{"formula": "ZrBiO4", "sg": "P-1, triclinic", "case": "p-type transport", "xc": "HSE06+SOC", "highest power factor over relaxation time (300 K) [×10¹⁰ W/(m K² s)]": 9.9, "highest power factor over relaxation time (600 K) [×10¹⁰ W/(m K² s)]": 9.6, "highest power factor over relaxation time (900 K) [×10¹⁰ W/(m K² s)]": 9.4}
{"formula": "ZrOTe", "sg": "P4/nmm", "case": "holes", "xc": "r2SCAN+SOC", "remark": "The undoped crystal's own electrons and holes change the coefficient by 10 μV/K or more up to 10¹⁸ per cm³ at 600 K and up to 10¹⁹ at 900 K, and the second set's often at heavier doping and lower temperature too. Those values hang on the gap, and on giving electrons and holes the same relaxation time. r2SCAN usually makes a gap too narrow. HSE06 gives these bands a gap of 1.04 eV", "highest power factor over relaxation time (with a coefficient of at least 100 microvolt per K, 300 K) [×10¹⁰ W/(m K² s)]": 10, "highest power factor over relaxation time (with a coefficient of at least 100 microvolt per K, 600 K) [×10¹⁰ W/(m K² s)]": 42}
{"formula": "Hf2Ba3Se7", "sg": "I4/mmm, tetragonal", "case": "electrons in the conduction band", "xc": "HSE06+SOC", "highest power factor over relaxation time (300 K) [×10¹⁰ W/(m K² s)]": 5.8, "highest power factor over relaxation time (600 K) [×10¹⁰ W/(m K² s)]": 14, "highest power factor over relaxation time (900 K) [×10¹⁰ W/(m K² s)]": 22}
{"formula": "Sn2Mg6Si", "sg": "Immm, orthorhombic", "case": "p-type transport", "xc": "r2SCAN+SOC", "remark": "The undoped crystal's own electrons and holes change the coefficient by 10 μV/K or more up to 10¹⁸ per cm³ at 300 K, up to 10¹⁹ at 600 K and up to 10²⁰ at 900 K, and the second set's often at heavier doping and lower temperature too. Those values, of which some even have their sign reversed, hang on the gap, and on giving electrons and holes the same relaxation time. r2SCAN usually makes a gap too narrow. HSE06 gives these bands a gap of 0.26 eV", "highest power factor over relaxation time (with a coefficient of at least 100 microvolt per K, 300 K) [×10¹⁰ W/(m K² s)]": 9.0}